Calculated properties

Interstitial Co in Pd3Sn4 (space group C2/m) was studied in DFT (r2SCAN), where its binding energy of one added Co atom equals -0.34 eV, its volume that one added Co atom takes up equals 6.2 Å³ and its change of the cell's net moment with one Co atom added equals 1.47 μB.